First-principles data

When AlHf4As in I422 is calculated with DFT-r2SCAN (remark: metallic, and in good metals electrons carry most of the heat), the Wiedemann–Franz electronic thermal conductivity at 300 K is 23 W/m-K, the ratio of bulk modulus to shear modulus is 1.51, the vl is 4.67 km/s, the speed of sound (transverse waves) is 2.77 km/s, the vm is 3.07 km/s, the θD is 340 K and the minimum lattice thermal conductivity κ_min is 0.79 W/m-K. When Fe2Ni5 in C2/c is calculated with DFT-r2SCAN, the single-crystal elastic constant C11 is 282 GPa, the single-crystal elastic constant C12 is 142 GPa, the single-crystal elastic constant C13 is 157 GPa, the single-crystal elastic constant C22 is 336 GPa, the single-crystal elastic constant C23 is 141 GPa and the single-crystal elastic constant C33 is 299 GPa. When Ga2HgPo4 in I-4 is calculated with DFT-HSE06, the calculated Eg is 0.36 eV. We ran DFT-r2SCAN on Zr7Hf15BiGe7O60 in Cm and found that its calculated density is 8.38 g/cm³, its E_compound − E_competing phases is 24 meV per atom, its cohesive energy of the solid is 6.95 eV atom⁻¹ and its electronic density of states at the Fermi level N(EF) is 0.00 per eV per atom. When Ti4GaN2 in Cmcm is calculated with DFT-r2SCAN, the reflectance at a wavelength of 450 nm is 49 %, the reflectance at a wavelength of 550 nm is 48 %, the reflectance at a wavelength of 633 nm is 50 % and the reflectance at a wavelength of 650 nm is 51 %. We ran DFT-HSE06 on an As monovacancy next to a Be substitutional on Al in zinc-blende aluminium arsenide and found that its E_bind for (Be_Al-V_As) (q = +2) from Be_Al (q = -1) + V_As (q = +3) (energy cost of separating the pair) is 1.56 eV, its E_bind for (Be_Al-V_As) (q = 0) from Be_Al (q = -1) + V_As (q = +1) (energy cost of separating the pair) is 0.90 eV and its E_bind for (Be_Al-V_As) (q = -1) from Be_Al (q = -1) + V_As (q = 0) (energy cost of separating the pair) is 0.54 eV. We ran r2SCAN+rVV10 with HSE06 band edges on Pmc21 ScAlN2(110) [wurtzite (10-10)] on P21/m Zn3Mo2O9(001) and found that its ΔEv (film relative to the substrate) is 1.73 eV and its ΔEc (film relative to the substrate) is 1.53 eV. When CsMg4PAs2 in P4/mmm (+2% biaxial strain in the (100) plane) is calculated with DFT-r2SCAN, the lowest zone-center optical phonon frequency (negative if imaginary) is 33.57 cm-1, the direction-averaged optical dielectric constant is 6.137 and the zero-frequency electronic refractive index (directional average) is 2.477.